Simulation summary

Heusler ScPd₂In (Fm-3m) by r²SCAN -> electron phonon coupling lambda 0.45, three lowest branches share of lambda 54 %, superconducting temperature 0.38 K, superconducting temperature anisotropic 0.49 K, superconducting temperature by McMillan's formula 0.45 K, superconducting temperature by Allen and Dynes formula 0.46 K
CsAgHgSe₂ (Cmme) by r2SCAN+rVV10 -> field gradient Vzz (Cs) 0.28 ×10²¹ V/m², field gradient's asymmetry (Cs) 0.55, quadrupole coupling size (Cs) 0.023 MHz, highest NQR line (Cs) 0.005 MHz, field gradient Vzz (Ag) -22.9 ×10²¹ V/m², field gradient's asymmetry (Ag) 0.25
MnSi on an a-Al₂O₃ substrate by r2SCAN with HSE06 band edges (remark: a learned potential made the glass; doubtful) -> hole barrier 3.89 eV
AuSe₆Br₂ (P-1) by r2SCAN+rVV10 shifted to the HSE06 gap -> calculated onset above band gap 0.17 eV, onset of direct absorption at 10 per μm 1.04 eV, direct absorption at 589 nm 13 per μm, efficiency of an ideal solar cell 0.5 μm thick by direct absorption 20.5 %